MnO8P2SrZn (space group P-1) / r2SCAN+U / strontium electric field gradient (Vzz) -8.24 ×10²¹ V/m² / quadrupole asymmetry parameter for strontium 0.53 / Sr NQCC (absolute value) 60.8 MHz / maximum strontium nuclear quadrupole resonance (NQR) frequency 9.89 MHz / zinc electric field gradient (Vzz) -5.24 ×10²¹ V/m² / quadrupole asymmetry parameter for zinc 0.11
Ag2Br6CdSn (space group R3) / GGA-PBEsol / volume 28.2 Å³ per atom
BeCl4InK (space group P21/m) / r2SCAN+rVV10 shifted to the HSE06 gap / long-wavelength refractive index 1.83 / optical dielectric constant 3.36 / refractive index at 589 nm 1.88 / optical anisotropy Δn in the long-wavelength limit 0.025 / optical anisotropy Δn (589 nm) 0.028 / Abbe value 25
Y5InSn2 (space group I4/mcm) / r²SCAN / reflectance at a wavelength of 450 nm 37 % / reflectance at a wavelength of 550 nm 42 % / reflectance at a wavelength of 633 nm 47 % / reflectance at a wavelength of 650 nm 49 %
Fe2Mn (space group C2/m) / r²SCAN / 46 component of the elastic stiffness tensor in Voigt notation -9.2 GPa
AlGa5P4Sb2 (space group Pmm2) / GGA-PBEsol / volume 22.7 Å³ per atom
AlCaSi (space group Pnma) / r2SCAN, for the best-conducting or the mean polarisation (remark: above a zero of ε1 at 1.36 eV that is too damped to count) / energy ħω_pl of the lowest plasma resonance (highest-conductivity or mean polarisation) 14.17 eV
TlSbS2 (space group P-1), temperature: 300 / Boltzmann equation in the hybrid HSE06 / HSE06 mean relative line width of the phonon modes at room temperature from the Peierls-Boltzmann equation 8.30 %
N4Ti6Zn (space group Cmcm), (130)-oriented surface, outermost layer 2 Zn, subsurface 3 Ti / r²SCAN / E_vac − EF 3.50 eV
Al2CaSi2 (space group P-3m1), free holes / r2SCAN + spin-orbit coupling (remark: The undoped crystal's own electrons and holes change the coefficient by 10 μV/K or more up to 10²⁰ per cm³ at 300 K, up to 10²⁰ at 600 K and up to 10²¹ at 900 K, and the second set's often at heavier doping and lower temperature too. Those values, of which some even have their sign reversed, hang on the overlap, and on giving electrons and holes the same relaxation time. r2SCAN can close a real gap. HSE06 gives these bands no gap) / maximum PF/τ at room temperature 5.2 ×10¹⁰ W/(m K² s) / maximum PF/τ at 600 K 14 ×10¹⁰ W/(m K² s) / maximum PF/τ at 900 K 20 ×10¹⁰ W/(m K² s)
O5VY2 (space group P212121) / HSE06 / calculated band gap 2.72 eV
beta-gallia, sulfur–chlorine complex (S_O–Cl_O) / HSE06 (remark: shallow levels aren't counted) / most negative stable charge state 1 e
Ru4Sc3Zr (space group R-3m) / r²SCAN / CIELAB lightness L* 73 / a* (CIELAB colour) -4 / CIELAB b* (+ yellow, − blue) 4 / chroma C* 5
KHTeOF4 (space group P21), holes / r2SCAN + spin-orbit coupling (remark: The holes are so heavy that they may hop rather than move in bands, which the calculation assumes) / Seebeck coefficient at 900 K and a carrier concentration of 1e+18 cm⁻³ 849 uV/K / Seebeck coefficient at 900 K and a carrier concentration of 1e+19 cm⁻³ 651 uV/K / Seebeck coefficient at 900 K and a carrier concentration of 1e+20 cm⁻³ 452 uV/K / Seebeck coefficient at 900 K and a carrier concentration of 1e+21 cm⁻³ 250 uV/K
ZrNb3Fe (space group R3m) / GGA-PBEsol / heat of formation 0.06 eV atom⁻¹
MoNiV (space group P4/nmm) / r²SCAN / shear elastic modulus 98.0 GPa / Young's modulus E 258 GPa / ν 0.32 / calculated density 8.68 g/cm³ / bulk modulus under hydrostatic loading 237 GPa / universal anisotropy 0.11